| compound | symmetry | theory | result |
|---|---|---|---|
| FeH₃C₄PO₄ | Cc, monoclinic | r2SCAN + SOC | valence-band spin splitting Δ_v 9 meV; valence-band spin-splitting coefficient α 0.09 eV Å; spin splitting Δ_CB 5 meV |
| C3H8NO5P | P21/c | r2SCAN + SOC | valence-band spin splitting Δ_v 0.00 meV; valence-band spin-splitting coefficient α 0.00 eV Å; spin splitting Δ_CB 0.00 meV; conduction-band spin-splitting constant α 0.00 eV Å |
| SrGe3Se4 | Pm | r2SCAN + SOC | valence-band spin splitting Δ_v 33 meV; valence-band spin-splitting coefficient α 0.53 eV Å; spin splitting Δ_CB 16 meV; conduction-band spin-splitting constant α 0.48 eV Å |
| C21H12OS2 | P2/c | r2SCAN + SOC | valence-band spin splitting Δ_v 0.00 meV; valence-band spin-splitting coefficient α 0.00 eV Å; spin splitting Δ_CB 0.00 meV; conduction-band spin-splitting constant α 0.00 eV Å |